First-principles data

r2SCAN run on Ag3CuS2 in I41/a, -1.6% biaxial strain in the (001) plane (remark: doubtful) finished: absorption index k at 589 nm = 0.548